Formula	Space group	Method	Result
rhombohedral TlCmS2	R-3m	r2SCAN+rVV10	sizes of spin moments (with spin-orbit coupling, Cm) 6.51 μB
hexagonal CoRa3N3	P63/m	DFT-r2SCAN	sizes of spin moments (with spin-orbit coupling, Co) 1.80 μB; sizes of spin moments (with spin-orbit coupling, N) 0.21 μB
orthorhombic Cu5Pt6Cr	Immm	DFT-r2SCAN	sizes of spin moments (with spin-orbit coupling, Cr) 2.77 μB
monoclinic Sn2NpTl3Te6	C2/m	r2SCAN+rVV10	sizes of spin moments (with spin-orbit coupling, Np) 3.16 μB